DFT results

Task: estimate the r2SCAN result for Au4BiSb3 in #221.
Answer: absorptive part of the interband relative permittivity at 0.5 eV 59, absorptive part of the interband relative permittivity at 0.75 eV 25, absorptive part of the interband relative permittivity at 1 eV 22, absorptive part of the interband relative permittivity at 1.25 eV 24, absorptive part of the interband relative permittivity at 1.5 eV 22 and absorptive part of the interband relative permittivity at 2 eV 21

Task: estimate the r2SCAN result for Ge2IrMg4Rh in #187.
Answer: absorptive part of the interband relative permittivity at 0.5 eV 3.0, absorptive part of the interband relative permittivity at 0.75 eV 16, absorptive part of the interband relative permittivity at 1 eV 18, absorptive part of the interband relative permittivity at 1.25 eV 16, absorptive part of the interband relative permittivity at 1.5 eV 13 and absorptive part of the interband relative permittivity at 2 eV 15

Task: estimate the r2SCAN+rVV10 result for Ge3La8STe4 in #166.
Answer: absorptive part of the interband relative permittivity at 0.5 eV 2.4, absorptive part of the interband relative permittivity at 0.75 eV 1.3, absorptive part of the interband relative permittivity at 1 eV 3.6, absorptive part of the interband relative permittivity at 1.25 eV 8.4, absorptive part of the interband relative permittivity at 1.5 eV 8.9 and absorptive part of the interband relative permittivity at 2 eV 7.0

Task: estimate the r2SCAN result for Au5Ge2Sb2 in #12.
Answer: absorptive part of the interband relative permittivity at 3 eV 11 and absorptive part of the interband relative permittivity at 5 eV 6.8

Q: What does r2SCAN give for C3La2Rh5 in #127?
A: The absorptive part of the interband relative permittivity at 0.5 eV is 61, the absorptive part of the interband relative permittivity at 0.75 eV is 36, the absorptive part of the interband relative permittivity at 1 eV is 32, the absorptive part of the interband relative permittivity at 1.25 eV is 24, the absorptive part of the interband relative permittivity at 1.5 eV is 20 and the absorptive part of the interband relative permittivity at 2 eV is 19.

Q: What does r2SCAN give for Ag2F7Mg2 in #227?
A: The absorptive part of the interband relative permittivity at 0.5 eV is 4.4, the absorptive part of the interband relative permittivity at 0.75 eV is 1.3, the absorptive part of the interband relative permittivity at 1 eV is 0.26, the absorptive part of the interband relative permittivity at 1.25 eV is 0.00, the absorptive part of the interband relative permittivity at 1.5 eV is 0.12 and the absorptive part of the interband relative permittivity at 2 eV is 0.16.

Task: estimate the r2SCAN result for Au2La5Si2 in #64.
Answer: absorptive part of the interband relative permittivity at 0.5 eV 84, absorptive part of the interband relative permittivity at 0.75 eV 52, absorptive part of the interband relative permittivity at 1 eV 33, absorptive part of the interband relative permittivity at 1.25 eV 23, absorptive part of the interband relative permittivity at 1.5 eV 19 and absorptive part of the interband relative permittivity at 2 eV 14

Task: estimate the r2SCAN result for AuGe2Y2 in #127.
Answer: absorptive part of the interband relative permittivity at 3 eV 15 and absorptive part of the interband relative permittivity at 5 eV 9.1

Q: What does r2SCAN give for Au8In2Al in C2/m?
A: The absorptive part of the interband relative permittivity at 3 eV is 6.8 and the absorptive part of the interband relative permittivity at 5 eV is 4.6.

Q: What does r2SCAN give for Al3Si2Zr3 in #189?
A: The absorptive part of the interband relative permittivity at 0.5 eV is 25, the absorptive part of the interband relative permittivity at 0.75 eV is 60, the absorptive part of the interband relative permittivity at 1 eV is 40, the absorptive part of the interband relative permittivity at 1.25 eV is 29, the absorptive part of the interband relative permittivity at 1.5 eV is 26 and the absorptive part of the interband relative permittivity at 2 eV is 24.

Task: estimate the r2SCAN result for NbRh3Ta2 in #51.
Answer: absorptive part of the interband relative permittivity at 0.5 eV 118, absorptive part of the interband relative permittivity at 0.75 eV 88, absorptive part of the interband relative permittivity at 1 eV 50, absorptive part of the interband relative permittivity at 1.25 eV 30, absorptive part of the interband relative permittivity at 1.5 eV 29 and absorptive part of the interband relative permittivity at 2 eV 25

Task: estimate the r2SCAN result for C2CoFeLa in #119.
Answer: absorptive part of the interband relative permittivity at 0.5 eV 27, absorptive part of the interband relative permittivity at 0.75 eV 29, absorptive part of the interband relative permittivity at 1 eV 32, absorptive part of the interband relative permittivity at 1.25 eV 29, absorptive part of the interband relative permittivity at 1.5 eV 20 and absorptive part of the interband relative permittivity at 2 eV 19

Q: What does r2SCAN give for Sc3Zr3IrTe2 in P-62m?
A: The absorptive part of the interband relative permittivity at 0.5 eV is 42, the absorptive part of the interband relative permittivity at 0.75 eV is 38, the absorptive part of the interband relative permittivity at 1 eV is 37, the absorptive part of the interband relative permittivity at 1.25 eV is 33, the absorptive part of the interband relative permittivity at 1.5 eV is 30 and the absorptive part of the interband relative permittivity at 2 eV is 21.

Task: estimate the r2SCAN+rVV10 result for Ca2SbSe in #12.
Answer: absorptive part of the interband relative permittivity at 0.5 eV 1.4, absorptive part of the interband relative permittivity at 0.75 eV 4.3, absorptive part of the interband relative permittivity at 1 eV 7.8, absorptive part of the interband relative permittivity at 1.25 eV 5.8, absorptive part of the interband relative permittivity at 1.5 eV 2.6 and absorptive part of the interband relative permittivity at 2 eV 1.6

Task: estimate the r2SCAN result for Al3Cu12Zn in #123.
Answer: absorptive part of the interband relative permittivity at 3 eV 11 and absorptive part of the interband relative permittivity at 5 eV 6.4

Task: estimate the r2SCAN result for As2RuSr in #129.
Answer: absorptive part of the interband relative permittivity at 0.5 eV 5.2, absorptive part of the interband relative permittivity at 0.75 eV 15, absorptive part of the interband relative permittivity at 1 eV 7.4, absorptive part of the interband relative permittivity at 1.25 eV 7.0, absorptive part of the interband relative permittivity at 1.5 eV 9.2 and absorptive part of the interband relative permittivity at 2 eV 15

Task: estimate the r2SCAN result for As2NiPdSr in #139.
Answer: absorptive part of the interband relative permittivity at 0.5 eV 44, absorptive part of the interband relative permittivity at 0.75 eV 39, absorptive part of the interband relative permittivity at 1 eV 28, absorptive part of the interband relative permittivity at 1.25 eV 21, absorptive part of the interband relative permittivity at 1.5 eV 17 and absorptive part of the interband relative permittivity at 2 eV 13

Task: estimate the r2SCAN result for Ga2Ir7Y3 in #166.
Answer: absorptive part of the interband relative permittivity at 3 eV 13 and absorptive part of the interband relative permittivity at 5 eV 7.5

Q: What does r2SCAN give for AlLa2Pt3Sn4 in #115?
A: The absorptive part of the interband relative permittivity at 3 eV is 13 and the absorptive part of the interband relative permittivity at 5 eV is 7.7.

Q: What does r2SCAN give for BaPd2Si in #194?
A: The absorptive part of the interband relative permittivity at 3 eV is 5.3 and the absorptive part of the interband relative permittivity at 5 eV is 5.7.

Q: What does r2SCAN give for Au2Ga2ScZr in #187?
A: The absorptive part of the interband relative permittivity at 3 eV is 15 and the absorptive part of the interband relative permittivity at 5 eV is 10.

Task: estimate the r2SCAN result for AlRh2Ti in #225.
Answer: absorptive part of the interband relative permittivity at 0.5 eV 24, absorptive part of the interband relative permittivity at 0.75 eV 46, absorptive part of the interband relative permittivity at 1 eV 24, absorptive part of the interband relative permittivity at 1.25 eV 6.1, absorptive part of the interband relative permittivity at 1.5 eV 6.6 and absorptive part of the interband relative permittivity at 2 eV 18

Task: estimate the r2SCAN result for Ca2PdPt4Si3 in #115.
Answer: absorptive part of the interband relative permittivity at 3 eV 8.3 and absorptive part of the interband relative permittivity at 5 eV 6.8

Task: estimate the r2SCAN result for Sc6As5S in C2/m.
Answer: absorptive part of the interband relative permittivity at 0.5 eV 0.90, absorptive part of the interband relative permittivity at 0.75 eV 1.0, absorptive part of the interband relative permittivity at 1 eV 3.3, absorptive part of the interband relative permittivity at 1.25 eV 7.7, absorptive part of the interband relative permittivity at 1.5 eV 9.3 and absorptive part of the interband relative permittivity at 2 eV 11